{"formula": "Cs2Tl5SbF10", "sg": "P1", "xc": "r2SCAN+rVV10", "unit cell volume (18 atoms) [Å³]": 391.5}
{"formula": "KVBrCl5", "sg": "Imm2", "xc": "PET-MAD-S 1.6 (machine-learned potential)", "unit cell volume (Z = 2) [Å³]": 465.7}
{"formula": "UPt4Cd", "sg": "F-43m", "xc": "PET-OMat-S (machine-learned potential)", "remark": "not the ground state", "unit cell volume (24 atoms) [Å³]": 439.6, "volume per atom [Å³]": 18.32}
{"formula": "LiLaMg11", "sg": "C2/m", "xc": "DFT (r2SCAN)", "unit cell volume (Z = 2) [Å³]": 619.1}
{"formula": "CdZn2MnS4", "sg": "P3m1", "xc": "DFT (r2SCAN)", "unit cell volume (8 atoms) [Å³]": 171.7}
{"formula": "SrWBS5", "sg": "Cmme", "xc": "DFT (r2SCAN)", "unit cell volume [Å³]": 727.0, "number of formula units Z": 4, "volume per atom [Å³]": 22.72}
{"formula": "rocksalt barium sulfide", "sg": "Fm-3m", "xc": "PET-OMAD-S+D3(BJ) (machine-learned potential)", "unit cell volume [Å³]": 246.0, "number of formula units Z": 4}
{"formula": "Ac2CuSbS5", "sg": "Cmc21", "xc": "DFT (r2SCAN)", "unit cell volume (Z = 4) [Å³]": 855.0}
{"formula": "TaNi5", "sg": "P-62m", "xc": "r2SCAN+SOC", "unit cell volume (Z = 1) [Å³]": 68.88}
{"formula": "LiBH4 (lithium borohydride)", "sg": "F-43m", "xc": "DFT (PBE)", "unit cell volume [Å³]": 189.6, "number of atoms in the cell": 24}
{"formula": "MnPt5", "sg": "C2/m", "xc": "DFT (r2SCAN)", "unit cell volume (12 atoms) [Å³]": 181.6, "volume per atom [Å³]": 15.13}
{"formula": "SnPtO4", "sg": "Cmmm", "xc": "DFT (PBEsol)", "unit cell volume [Å³]": 137.9, "number of atoms in the cell": 12}
{"formula": "InAl2As3", "sg": "Cm", "xc": "GFN1-xTB (tight binding)", "unit cell volume (Z = 2) [Å³]": 273.5}
{"formula": "C4MnNO5", "sg": "C2/c", "xc": "rVV10", "unit cell volume [Å³]": 661.3, "number of formula units Z": 4}
{"formula": "LaIr2In2", "sg": "I4/mmm", "xc": "DFT (r2SCAN)", "unit cell volume (10 atoms) [Å³]": 222.2, "volume per atom [Å³]": 22.22}
{"formula": "In4AlP4Sb", "sg": "Imm2", "xc": "SevenNet-l3i5 (machine-learned potential)", "unit cell volume [Å³]": 540.5, "number of atoms in the cell": 20}
{"formula": "NaMo2F6", "sg": "Cmme", "xc": "r2SCAN+U", "unit cell volume [Å³]": 626.8, "number of atoms in the cell": 36, "volume per atom [Å³]": 17.41}
{"formula": "GaAl4P5", "sg": "R3m", "xc": "GFN1-xTB (tight binding)", "unit cell volume (hexagonal axes) [Å³]": 648.9, "number of formula units Z": 3, "volume per atom [Å³]": 21.63}
{"formula": "Ti2VC3", "sg": "Immm", "xc": "DFT-LDA", "unit cell volume (Z = 2) [Å³]": 111.7}
{"formula": "CdGa2SnAs4", "sg": "I-42m", "xc": "r2SCAN+rVV10", "unit cell volume [Å³]": 401.8, "number of atoms in the cell": 16}
{"formula": "Zr4Co4Sb3As", "sg": "P-43m", "xc": "DFT (PBEsol)", "unit cell volume [Å³]": 211.7, "number of formula units Z": 1}
{"formula": "AuGaCl4", "sg": "I-4", "xc": "PBEsol+U", "unit cell volume (12 atoms) [Å³]": 326.1}
{"formula": "Ce2NiB10", "sg": "Pbam", "xc": "DFT (r2SCAN)", "unit cell volume [Å³]": 260.5, "number of formula units Z": 2, "volume per atom [Å³]": 10.02}
{"formula": "Mg3Au2Ga3", "sg": "Cmcm", "xc": "DFT (r2SCAN)", "unit cell volume [Å³]": 596.8, "number of formula units Z": 4}